Calculated properties

r2SCAN+rVV10 predicts that Ba4In2Te2Se5 (space group P4/mbm, No. 127) has a volume per atom of 32 Å³/atom.
PBEsol gives the Cu-Ni-Sn compound Cu4NiSn (space group C2, No. 5) a volume per atom of 13 Å³/atom.